MoFeGa [#107] / rSCAN (remark: doubtful: it includes the strain energy of another functional's geometry) / ΔE_f: 0.1 eV/atom
Ag2Bi2SeS3 [#44] / r2SCAN / ΔE_f: -0.3 eV/atom
SrPtSi2 [R-3m] / r2SCAN / ΔE_f: -0.8 eV/atom
Sr2CdSbP [Cmc21] / r2SCAN / ΔE_f: -1.1 eV/atom